Simulation summary

Crystal & Symmetry & Theory & Total magnetic moment per atom [μB/atom] \\
\hline
Bi4As2S3 & C2/m, monoclinic & HSE06+D3 & 0.00 \\